Calculated properties

crystal; symmetry; case; theory; remark; result
NNi4Pd; C2/c, #15; -; r2SCAN; -; resistivity times mean free path along worst axis 22.3 ×10⁻¹⁶ Ω m²
HgCd4Po5; R3m; -; r2SCAN+rVV10; -; volume 37.8 Å³/atom
BaGa3Ru; Pm-3m, #221; -; r2SCAN; -; "colour CIELAB (L*) 72; colour CIELAB (a*) 0.00; colour CIELAB (b*) -1; colour CIELAB (C*) 1"
AlB2-type B2Zr; -; conduction-band electrons; r2SCAN with spin–orbit coupling; The undoped crystal's own electrons and holes change the coefficient by 10 μV/K or more up to 10²¹ per cm³ at 300 K, up to 10²¹ at 600 K and up to 10²¹ at 900 K, and the second set's often at heavier doping and lower temperature too. Those values hang on the overlap, and on giving electrons and holes the same relaxation time. r2SCAN can close a real gap. HSE06 gives these bands no gap; "highest power factor over relaxation time (300 K) 5.2 ×10¹⁰ W/(m K² s); highest power factor over relaxation time (600 K) 21 ×10¹⁰ W/(m K² s); highest power factor over relaxation time (900 K) 44 ×10¹⁰ W/(m K² s)"
ordered Cd0.5Zn0.5GeAs2; I-4, #82; at 600 K; r2SCAN; -; "frequency below which heat is carried in 100 nm grains (50%) 51 cm-1; frequency below which heat is carried in 100 nm grains (90%) 126 cm-1"
hilgardite-1A (Ca2B5O9Cl·H2O); P1, #1; -; r2SCAN; signs depend on the cell's orientation; "piezoelectric stress coefficient (e21) -0.22 C/m²; piezoelectric stress coefficient (e22) 0.07 C/m²; piezoelectric stress coefficient (e23) -0.10 C/m²; piezoelectric stress coefficient (e24) -0.01 C/m²; piezoelectric stress coefficient (e25) 0.03 C/m²; piezoelectric stress coefficient (e26) -0.04 C/m²"
InNp2Rb3S6; C2/m, #12; -; r2SCAN+rVV10; -; "energy above hull 50 meV/atom; cohesive energy 4.41 eV/atom; density 5.19 g/cm³; formation energy with spin-orbit coupling -1.567 eV/atom"
Ca3I8Tl2; C2/m, #12; -; r2SCAN+rVV10; -; "mean Bader charge (Tl) 0.64 e; mean Bader charge (Ca) 1.52 e; mean Bader charge (I) -0.73 e"